DFT results

Crystal  Space group  System  Functional  Result
GeF3  Fm-3m  free holes  HSE06 + SOC  highest power factor over relaxation time (300 K) 33 ×10¹⁰ W/(m K² s); highest power factor over relaxation time (600 K) 56 ×10¹⁰ W/(m K² s); highest power factor over relaxation time (900 K) 71 ×10¹⁰ W/(m K² s)
KMoO2(AsO4)  Pnma  -  r2SCAN  mean on site force constant (K) 44 N/m; mean on site force constant (Mo) 752 N/m; mean on site force constant (As) 747 N/m; mean on site force constant (O) 273 N/m
CuHgSCl  Pmma  -  HSE06  electronic permittivity 5.14; refractive index 2.27; birefringence 0.263; reflectance below the gap 0.151; electronic polarisability 12.2 Å³ per formula unit
TbPtGe2  Immm  -  r2SCAN  bulk modulus 124 GPa